Computed values

According to PET-OMat-S (machine-learned potential), Rb2CuAuBr6 (I4/mmm) has a unit cell volume (20 atoms) of 671.2 Å³ and a volume per atom of 33.56 Å³. At the DFT-PBEsol level, chalcopyrite copper gallium sulfide shows a cell volume V (Z = 4) of 292.3 Å³ and a volume per atom of 18.27 Å³. At the DFT (r2SCAN) level, SrMgO2 (Pnma) shows a conventional cell volume of 221.0 Å³ and a number of atoms in the cell of 16. According to DFT (r2SCAN), La3LuCo2Sn5 (Cm) has a unit-cell volume of 552.8 Å³ and a number of formula units Z of 2. According to DFT (r2SCAN), Mg6In2N (P4/mmm) has a cell volume V (9 atoms) of 171.9 Å³. At the DFT (r2SCAN) level, Zr2Pt2GaBi (I-42d) shows a cell volume V of 512.4 Å³ and a number of formula units Z of 4. According to DFT-PBEsol, Pb3BiV3O12 (Cc) has a unit cell volume of 1240 Å³ and a number of atoms in the cell of 76. According to DFT (r2SCAN), InGa5TlSb7 (R3m) has a cell volume V (hexagonal axes, 42 atoms) of 1299 Å³. According to DFT-PBE, TbSm2Mn2Ge3 (Cmcm) has a cell volume of 677.1 Å³, a number of atoms in the cell of 32 and a volume per atom of 21.16 Å³. At the DFT (r2SCAN) level, La2Zr2O5S2 (I4/mmm) shows a unit-cell volume of 396.0 Å³ and a number of formula units Z of 2. At the rSCAN level, CuPt-ordered InAlP2 (R3m) shows a volume of the unit cell (hexagonal axes) of 275.2 Å³ and a number of formula units Z of 3. According to AM05, sodium hydride (Fm-3m) has a volume of the unit cell of 113.5 Å³ and a number of atoms in the cell of 8. At the PET-OMat-S (machine-learned potential) level, MgYSc4 (P4/mmm) shows a cell volume V (Z = 1) of 153.6 Å³. At the MACE-MPA-0 (machine-learned potential) level, LiYbCd (P-6m2) shows a unit cell volume (Z = 3) of 230.1 Å³. According to SevenNet-0 (machine-learned potential), TiNi2 (Fd-3m) has a volume of the conventional unit cell of 304.4 Å³ and a number of atoms in the cell of 24. According to r2SCAN+SOC, Mg3Ca (I4/mmm) has a unit cell volume of 430.9 Å³ and a number of formula units Z of 4.